Simulation summary

NdBaNaGe₃O₉ (space group P2₁2₁2₁) was studied in r²SCAN, where its energy of formation equals -2.44 eV per atom.

Within PET-OMat-S (machine-learned potential), Rb₂TiSb₂ (rubidium titanium antimonide) (space group Ibam) is found to have an energy of formation of -0.44 eV per atom.

Within r²SCAN, Ga₃Zn₄B₃O₁₃ (space group P-43n) is found to have an energy of formation of -2.05 eV per atom.

LiNbO3-type ReLiO₃ was studied in r²SCAN, where its energy of formation equals -1.87 eV per atom.